tetragonal Ga₄Cu₈Mn₂TiSc (I4/mmm) / PET-OMat-S (machine-learned potential) / volume of the unit cell (32 atoms) 439.2 Å³
Sb2O3 (Fd-3m) / DFT (PBE) / volume of the conventional unit cell 1550 Å³ / number of formula units Z 16
monoclinic In₂AsSb (Cm) / r2SCAN meta-GGA / volume of the conventional unit cell 507.9 Å³ / number of formula units Z 4 / volume per atom 31.75 Å³
hexagonal In₂PtMg₆ (P6̄2m) / vdW-DF-cx / cell volume (Z = 1) 192.8 Å³ / volume per atom 21.42 Å³
triclinic Sn₂Si (P1̄) / r2SCAN meta-GGA / volume of the conventional unit cell (72 atoms) 2171 Å³ / volume per atom 30.15 Å³
hexagonal WVN₃ (P6̄m2) / r2SCAN meta-GGA / cell volume V 51.85 Å³ / number of atoms in the cell 5
InN / GFN1-xTB (tight binding) / unit-cell volume (Z = 2) 69.66 Å³ / volume per atom 17.41 Å³
cubic ZnBa₂TeO₆ (Fm3̄m) / r2SCAN+rVV10 / cell volume V (40 atoms) 534.4 Å³ / volume per atom 13.36 Å³
tetragonal Sn₃Mg₄Ba₂Sb (P4̄m2) / r2SCAN meta-GGA / unit cell volume 294.5 Å³ / number of atoms in the cell 10
ZnIn2O4 (Pnma) / r2SCAN meta-GGA / volume of the unit cell 362.0 Å³ / number of formula units Z 4
TlAlSe2 (I4/mcm) / DFT-LDA / unit cell volume 386.6 Å³ / number of formula units Z 4
Sr4RhPt (C2/c) / DFT (PBEsol) / unit cell volume 746.9 Å³ / number of formula units Z 4 / volume per atom 31.12 Å³
Mg2Pb (Fm-3m) / DFT-LDA / unit-cell volume 307.3 Å³ / number of formula units Z 4
anti-B-sesquioxide-type Mg₃N₂ / HSE06 hybrid DFT / unit cell volume 343.1 Å³ / number of formula units Z 6
orthorhombic Al₃La (Pmmn) / DFT-LDA / unit cell volume 168.4 Å³ / number of formula units Z 2
orthorhombic Hf₃GeO₈ (Pmmm) / r2SCAN meta-GGA / unit cell volume 141.9 Å³ / number of formula units Z 1
triclinic Li₁₉Na₉Si₇O₂₈ (P1) / r2SCAN meta-GGA / volume of the conventional unit cell 651.4 Å³ / number of formula units Z 1 / volume per atom 10.34 Å³
monoclinic Cd₂Mg₂STe₃ (Cm) / WC / unit cell volume 493.6 Å³ / number of atoms in the cell 16 / volume per atom 30.85 Å³
tetragonal PtCaGeH (P4/nmm) / DFT (PBEsol) / conventional cell volume 125.2 Å³ / number of atoms in the cell 8 / volume per atom 15.65 Å³
monoclinic Li₅CSe₂ (C2/m) / r2SCAN meta-GGA / volume of the conventional unit cell 521.6 Å³ / number of formula units Z 4 / volume per atom 16.30 Å³
SnGe2Se6 (C2/c) / r2SCAN meta-GGA / conventional cell volume 1052 Å³ / number of atoms in the cell 36
trigonal MnAuCs₂Cl₆ (P3̄m1) / DFT (PBE) / conventional cell volume 302.8 Å³ / number of atoms in the cell 10
hexagonal Ag₂Cs₆O (P6₃mc) / r2SCAN meta-GGA / conventional cell volume (18 atoms) 897.8 Å³
La3Ge2Si2 (C2/m) / r2SCAN meta-GGA / unit-cell volume (Z = 2) 350.7 Å³
tetragonal Cs₃SO₄F (I4/mcm) / r2SCAN meta-GGA / unit cell volume (Z = 4) 766.0 Å³
Mg4CuGa (I422) / AM05 / unit cell volume 225.9 Å³ / number of atoms in the cell 12
Mg2Hg3Zn2Te7 (R3m) / HSE06 hybrid DFT / cell volume V (hexagonal axes) 1388 Å³ / number of atoms in the cell 42
EuFe2As2 (I4/mmm) / PET-OMat-S (machine-learned potential) / conventional cell volume (10 atoms) 171.2 Å³
tetragonal HfSrO₃ (P4/mbm) / DFT (PBEsol) / unit cell volume (10 atoms) 134.8 Å³ / volume per atom 13.48 Å³
orthorhombic PdCl₂ (Pnnm) / DFT (PBEsol) / unit cell volume 150.1 Å³ / number of atoms in the cell 6
orthorhombic GaZn₂Pd₄Mg (Cmmm) / DFT (PBEsol) / unit cell volume 682.5 Å³ / number of atoms in the cell 48
beta-Hg (I4/mmm) / DFT (PBEsol) / cell volume (2 atoms) 48.14 Å³